Computed values

r2SCAN+rVV10 with HSE06 band edges gives Im-3m K(100) on Fm-3m KF(100) (remark: this method failed a lab check: a barrier's change between two metals on one substrate) an electron barrier of 1.66 eV and a hole barrier of 6.74 eV.